{"compound": "quartz (silicon dioxide)", "space_group": "P3_221", "system": "carbon-for-silicon substitution adjacent to a magnesium-for-silicon substitution (C_{Si}–Mg_{Si})", "method": "hybrid DFT (HSE06)", "remark": "C_Si–Mg_Si can rearrange into a lower defect; some electrons of C_Si(-2) may be the host's own; the host may rearrange around C_Si(-2)", "binding energy of the complex (EF at the CBM, energy cost of separating the pair) [eV]": 0.56}
{"compound": "LiInTe2 (lithium indium telluride)", "space_group": "P-3m1", "system": "-1.5% uniaxial deformation along [11-20]", "method": "MS1", "calculated min. direct gap [eV]": 1.057, "experimental value": "unstrained LiInTe2 (tetragonal, I-42d): band gap 1.5 eV (direct)"}
{"compound": "GeSe2 (germanium diselenide)", "space_group": "Ibam", "system": "hole carriers", "method": "HSE06+SOC", "maximum S²σ/τ at 300 K for abs(S) ≥ 100 μV/K [×10¹⁰ W/(m K² s)]": 14}
{"compound": "yttrium silver selenide YAgSe2", "space_group": "P2_12_12_1", "system": "yttrium interstitial (Y_{i})", "method": "r²SCAN with HSE06 band edges", "remark": "further charges may be stable; From another starting structure this defect rearranged the whole cell, so a lower form exists, its energies are upper limits, and its levels may be wrong", "transition level ε(3+/2+) measured from the VBM [eV]": 1.40, "transition level ε(3+/2+) measured down from the CBM [eV]": 0.66, "transition level ε(2+/+) measured from the VBM [eV]": 1.76, "transition level ε(2+/+) measured down from the CBM [eV]": 0.29, "transition level ε(+/0) measured from the VBM [eV]": 1.82, "transition level ε(+/0) measured down from the CBM [eV]": 0.23}
{"compound": "yttrium nickel phosphide YNiP2", "space_group": "I-4m2", "method": "the RPA on the bulk modulus (on r²SCAN's orbitals)", "random phase approximation (RPA) bulk modulus B [GPa]": 125}
{"compound": "manganese palladium antimonide MnPd3Sb", "space_group": "P4/mmm", "method": "DFT (r2SCAN)", "saturation magnetisation μ_0M_s [T]": 0.59, "spin polarization P at the Fermi energy [%]": -21}
{"compound": "C12H6Cl4", "space_group": "C2/c", "method": "r²SCAN+rVV10 shifted to the HSE06 gap", "long-wavelength index of refraction": 1.85, "ε_inf": 3.44, "refractive index at 589 nm": 1.91, "optical anisotropy Δn in the long-wavelength limit": 0.376, "birefringence Δn at 589 nm": 0.424, "Abbe's number": 20}
{"compound": "Li3Co3(PO4)4", "space_group": "P1", "method": "r²SCAN+U", "ΔE_hull [meV atom⁻¹]": 43, "density [g/cm³]": 3.26}
{"compound": "Ba2Mg4InSn3 intermetallic", "space_group": "P-4m2", "method": "DFT (r2SCAN)", "plasma frequency [eV]": 3.56, "vF,rms [×10⁵ m/s]": 6.90, "product of resistivity and mean free path [×10⁻¹⁶ Ω m²]": 32.2, "smallest intraband plasma frequency [eV]": 0.79, "ωp,max [eV]": 4.32, "resistivity × MFP along the best axis [×10⁻¹⁶ Ω m²]": 22.4}
{"compound": "Sn3Ge7", "space_group": "Imm2", "system": "neutral Sn vacancy (site 3 of 3), 30-atom cell", "method": "DFT (r2SCAN)", "average nearest-neighbor outward relaxation at the defect site [angstrom]": -0.368, "maximum host-atom displacement [angstrom]": 0.400}
{"compound": "Fe2RhAu", "system": "(100) film, about 8 Å thick ({110} on the underlying tetragonal axes), with Ag for the outermost Au", "method": "DFT (PBEsol)", "net magnetic moment μ [μB/atom]": 1.68}
{"compound": "Y2Al3 intermetallic", "space_group": "Immm", "method": "DFT (r2SCAN)", "shortest Al–Al distance [angstrom]": 2.63, "dNN(Y–Al) [angstrom]": 3.14}
{"compound": "α-KYbW", "method": "revPBE+D3", "remark": "without LO-TO splitting", "highest phonon wavenumber at q = 0 (without LO–TO splitting) [1/cm]": 906}
{"compound": "NiAs(10-10)/TlBiS2(10-14)", "method": "r²SCAN+rVV10", "minimum distance across the interface d_min [angstrom]": 2.27, "interface dipole [eV]": 0.67}
{"compound": "barium actinium beryllium sulfide BaAc2BeS5", "space_group": "I4/mcm", "method": "DFT (r2SCAN)", "Be NQCC (absolute value) [MHz]": 0.096, "maximum beryllium nuclear quadrupole resonance (NQR) frequency [MHz]": 0.048, "principal EFG component Vzz at the Ac site [×10²¹ V/m²]": -10.8, "η of the EFG at Ac": 0.75}
{"compound": "MgZr3 intermetallic", "space_group": "I4/mmm", "system": "biaxial ε∥ = +0.75%, (001) plane", "method": "r²SCAN+D3(BJ)", "mean atomic volume [Å3/atom]": 22.2}
{"compound": "Ga2AsSb(110) contacted by LaSi", "method": "DFT (r2SCAN)", "interface energy E_int [J m⁻²]": -0.621}
{"compound": "Sr5CaSi2O10", "space_group": "C2/c", "system": "(11-1) surface", "method": "DFT (r2SCAN)", "H2 adsorption energy ΔE_ads in the molecular state from r2SCAN [eV]": -0.15}
{"compound": "rock-salt LaSb", "space_group": "Fm-3m", "method": "r²SCAN+rVV10", "average QTAIM charge of La [e]": 1.60, "average QTAIM charge of Sb [e]": -1.60}
{"compound": "BCaHO3", "space_group": "P2_1/c", "system": "n-type carriers", "method": "r²SCAN+SOC", "Seebeck coefficient S at T = 600 K and doping concentration 1e+18 cm⁻³ [uV/K]": -501, "Seebeck coefficient S at T = 600 K and doping concentration 1e+19 cm⁻³ [uV/K]": -306, "Seebeck coefficient S at T = 600 K and doping concentration 1e+20 cm⁻³ [uV/K]": -130}
{"compound": "barium manganese sulfide BaMn15S16", "space_group": "R-3m", "method": "hybrid DFT (HSE06)", "mean atomic volume [Å3/atom]": 18.5}
{"compound": "calcium erbium protactinium antimonide Ca2ErPaSb4", "space_group": "P2/m", "method": "r²SCAN+rVV10", "density-of-states mass of conduction electrons [m₀]": 0.59, "effective density of states in the conduction band at 300 K [cm⁻³]": 1.1e+19, "energy difference between the first and second conduction bands [eV]": 0.03, "hole eff. mass [m₀]": 0.61, "effective hole mass for density of states calculations [m₀]": 0.92, "valence-band effective DOS at 300 K [cm⁻³]": 2.2e+19}
{"compound": "NiAu6Zn12 intermetallic", "space_group": "R-3m", "method": "DFT (r2SCAN)", "nickel 3d density of states at the Fermi energy per eV per nickel atom": 0.66, "gold 5d density of states at the Fermi energy per eV per gold atom": 0.058, "zinc 3d density of states at the Fermi energy per eV per zinc atom": 0.005}
{"compound": "barium strontium bismuth nitride BaSr2BiN", "space_group": "P4/mmm", "method": "r²SCAN+rVV10", "dNN(Sr–N) [angstrom]": 2.62, "dNN(Ba–N) [angstrom]": 2.73, "dNN(Ba–Bi) [angstrom]": 3.71}
{"compound": "Ba6I3RhSe2", "space_group": "C2/m", "method": "r²SCAN+rVV10", "number of 5p electrons per iodine atom in filled states": 5.7, "band center ε_5p − EF of occupied I states [eV]": -5.39}
{"compound": "C10H15N5O2", "space_group": "P-1", "method": "r²SCAN+rVV10", "electron mass 10° off the [101] direction [m₀]": 8.1, "electron mass 23° off the [10−1] direction [m₀]": 18}
{"compound": "BaAgAl intermetallic", "space_group": "P4/nmm", "system": "constrained to the BaAgSn lattice", "method": "r²SCAN+SOC", "average DOS within approximately ±0.2 eV of the Fermi level [states/eV per atom]": 1.011}
{"compound": "vertical BiITe/HgI2 heterostructure of monolayers", "method": "r²SCAN+rVV10 with HSE06 band edges", "conduction-band offset (BiITe minus HgI2) [eV]": -0.744}
{"compound": "CdBeS2", "space_group": "Pna21", "system": "N on S's site, site 4a at 0.05 0.6 0.66", "method": "hybrid DFT (HSE06)", "transition level ε(+/-) measured from the VBM [eV]": 0.74, "transition level ε(+/-) measured down from the CBM [eV]": 2.85}
{"compound": "NiCu3Ag2", "space_group": "P-3m1", "method": "DFT (r2SCAN)", "remark": "doubtful", "lowest optical-branch frequency at the BZ center (negative for an imaginary mode) [1/cm]": 48.00}
{"compound": "Ta2RuPt", "space_group": "P4/mmm", "method": "DFT (r2SCAN)", "450 nm reflectance [%]": 57, "550 nm reflectance [%]": 55, "633 nm reflectance [%]": 50, "650 nm reflectance [%]": 49}
{"compound": "nickel platinum telluride NiPtTe4", "space_group": "P2/m", "method": "r²SCAN+rVV10", "DOS at the Fermi level [per eV per atom]": 0.48}